Simulation summary

Task: estimate the DFT (r2SCAN) result for A15 Nb3Te.
Answer: wavenumber of the lowest-lying optical phonon at the Brillouin zone centre (negative if imaginary) 113.7 1/cm, mean linear expansion coefficient α at 300 K 7.903 ppm/K, mean Gruneisen parameter ⟨γ⟩ (300 K) 1.952, isobaric heat capacity C_p at T = 300 K 96.96 J/(mol K) and third-law entropy at 298.15 K 129.48 J/(mol K)

Task: estimate the DFT (r2SCAN) result for RhAs2 in P21/c.
Answer: wavenumber of the lowest-lying optical phonon at the Brillouin zone centre (negative if imaginary) 103.1 1/cm, mean linear expansion coefficient α at 300 K 6.904 ppm/K, mean Gruneisen parameter ⟨γ⟩ (300 K) 1.390, isobaric heat capacity C_p at T = 300 K 69.42 J/(mol K) and third-law entropy at 298.15 K 83.25 J/(mol K)